Formula; Symmetry; Functional; Cell volume V (18 atoms) [Å³]; Volume per atom [Å³]
CoPd2Cl6 (cobalt palladium chloride); C2/m; r²SCAN+U; 411.3; 22.85